DFT results

| Formula | Space group | Method | Result |
|---|---|---|---|
| BaCuSi₂P₃ | P2₁/m | r²SCAN | C46 6.8 GPa |
| BaSrZrO₄ | I4mm | r2SCAN shifted to the HSE06 gap | ordinary refractive index at 589 nm 1.97; refractive index along the c axis at 589 nm 2.02 |